Calculated properties

RuMn3Cu3CaO12 (R-3, No. 148) by r²SCAN+U → theoretical bandgap 0.00 eV
intermetallic ZrNbAl6 (P4/mmm, No. 123) by r2SCAN → absorptive part ε2 of the interband dielectric function averaged from 800 to 2500 nm 21
Pm-3m SrTiO3(110) on P-4m2 Si3Ge(112) [diamond structure (110)] by r²SCAN+rVV10 with HSE06 band edges → valence band discontinuity ΔEv (positive if higher in SrTiO3) -3.23 eV, conduction band discontinuity ΔEc (positive if higher in SrTiO3) -0.717 eV
Ag5SeF2 (Cm, No. 8) by r2SCAN → 11 component of the elastic stiffness tensor in Voigt notation 85.9 GPa, 12 component of the elastic stiffness tensor in Voigt notation 55.5 GPa, 13 component of the elastic stiffness tensor in Voigt notation 60.1 GPa, 22 component of the elastic stiffness tensor in Voigt notation 77.8 GPa, 23 component of the elastic stiffness tensor in Voigt notation 64.6 GPa, 33 component of the elastic stiffness tensor in Voigt notation 81.3 GPa
magnesium indium tantalum oxide Mg2InTaO6 (R3, No. 146), calculated at 300 K by r2SCAN → lattice component of thermal conductivity (κl) 8.7 W/m-K, kL (no isotope scattering) 8.7 W/m-K, lattice thermal conductivity of a polycrystal with 100 nm grains 4.9 W/m-K, lattice thermal diffusivity 3.1 mm²/s, CV 2.80 MJ/(m³ K), Cv-weighted anharmonic phonon linewidth as % of frequency 1.7
Al3O3N (R-3m), holes by HSE06 + spin-orbit coupling → thermopower at 900 K for a doping level of 1e+18 cm⁻³ 863 μV K⁻¹, thermopower at 900 K for a doping level of 1e+19 cm⁻³ 665 μV K⁻¹, thermopower at 900 K for a doping level of 1e+20 cm⁻³ 467 μV K⁻¹, thermopower at 900 K for a doping level of 1e+21 cm⁻³ 273 μV K⁻¹
Eu2BN2Br (R-3m, No. 166), calculated at 600 K by r2SCAN → phonon frequency at which cumulative κ_lat reaches 50% of the total 55 cm⁻¹, phonon frequency at which cumulative κ_lat reaches 90% of the total 91 cm⁻¹
CsAuGa2 (Cmcm) by r2SCAN → plasma frequency ωp 3.39 eV, Fermi velocity vF (rms) 5.01 ×10⁵ m/s, electrical resistivity times electron MFP 24.8 ×10⁻¹⁶ Ω m², ωp,min 1.28 eV, maximum plasma frequency 4.07 eV, ρλ along the most favorable axis 17.2 ×10⁻¹⁶ Ω m²
Nb3In0.5Bi0.5 (Pm-3n, No. 223), statistically disordered mixed crystal by r2SCAN → average niobium–indium nearest-neighbour (NN) separation 2.97 Å, average niobium–bismuth nearest-neighbour (NN) separation 3.00 Å
2H-WS2 (P63/mmc) by r²SCAN+rVV10 → linear thermal expansion coefficient αa at room temperature 5.6 ppm/K, linear thermal expansion coefficient αb at room temperature 5.6 ppm/K, linear thermal expansion coefficient along the c axis at room temperature 9.5 ppm/K
CdPdLa2Sb2O2 (P-4m2, No. 115), constrained to the La2PdZnSb2O2 lattice by PBEsol+DMFT → maximum long-time d-shell magnetic moment in the paramagnetic phase 0.014 μB, largest instantaneous d-electron local moment 0.642 μB, mass enhancement factor 1.010
yttrium platinum silicide Y2Pt3Si2 (Pbam, No. 55) by r2SCAN → L* value 75, colour parameter a* 0.00, CIELAB b* (+ yellow, − blue) 3, colour coordinate C* (CIELAB) 3
tantalum gallium carbide Ta10Ga6C (P-31m, No. 162) by r2SCAN → product of resistivity and electron mean free path along the least favourable axis 36.9 ×10⁻¹⁶ Ω m²
Ti6NiAl (Pm-3), -1% biaxial strain in the (001) plane by HSE06 → DOS near EF (about ±0.2 eV) 0.756 states/eV per atom, strain energy Es 1.986 meV atom⁻¹, mean biaxial stress (tension positive) -2.175 GPa
sodium actinium manganese oxide NaAc3Mn2O9 (P-3m1, No. 164) by r²SCAN + spin-orbit coupling → orbital magnetic moment of manganese with spins along c -0.010 μB, Mn orbital moment for magnetization along the a axis -0.009 μB
cesium strontium cadmium iodide Cs2SrCdI6 (R3, No. 146), (10-14) surface by r²SCAN+rVV10 → surface formation energy 0.16 J/m²
Ga2MnSe2S2 (P1, No. 1), calculated at 600 K by r2SCAN → 100 × F_cubic/F_harmonic at classical thermal displacements 27, 100 × τ_4ph⁻¹/τ_total⁻¹ for heat-carrying modes 15, percent of lattice heat conduction due to interband phonon tunneling 3
rhombohedral bismuth by rev-vdW-DF2 → longitudinal acoustic velocity (vL) 2.39 km/s, transverse elastic wave velocity 1.28 km/s, ΘD 124 K [measured: longitudinal speed of sound 2.18 km/s (bulk (plate) velocity), transverse speed of sound 1.1 km/s (293 K, isotropic solid), Debye temperature 120 K (rhombohedral, calorimetric)]
lutetium yttrium oxide LuYO3 (P63/mmc, No. 194) by r2SCAN → elastic shear modulus 67 GPa, Young's modulus (Y) 176 GPa
anti-Ruddlesden-Popper Ba4Sb2O (I4/mmm, No. 139), n-type carriers by HSE06 + spin-orbit coupling → thermopower at 900 K for a doping level of 1e+18 cm⁻³ -476 μV K⁻¹, thermopower at 900 K for a doping level of 1e+19 cm⁻³ -289 μV K⁻¹, thermopower at 900 K for a doping level of 1e+20 cm⁻³ -125 μV K⁻¹
Sr4NiRh3O12 (Im-3m) by r²SCAN+U → Bader volume averaged over Sr sites 15.8 Å³, Bader volume averaged over Ni sites 8.0 Å³, Bader volume averaged over Rh sites 9.8 Å³, Bader volume averaged over O sites 11.9 Å³
Zn5TeSe4 (I-4m2, No. 119), holes by HSE06 + spin-orbit coupling → largest ratio of power factor to scattering time at room temperature with a thermopower of at least 100 μV/K in magnitude 3.8 ×10¹⁰ W/(m K² s)
Ba3Ti3O12B2 (P-62m, No. 189), holes by r²SCAN + spin-orbit coupling (remark: The holes are so heavy that they may hop rather than move in bands, which the calculation assumes) → highest power factor normalised by the relaxation time at room temperature 15 ×10¹⁰ W/(m K² s), highest power factor normalised by the relaxation time at 600 K 25 ×10¹⁰ W/(m K² s), highest power factor normalised by the relaxation time at 900 K 31 ×10¹⁰ W/(m K² s)
gallium aluminum arsenide Ga2AlAs3 (F222, No. 22) by OFR2 → theoretical bandgap 0.00 eV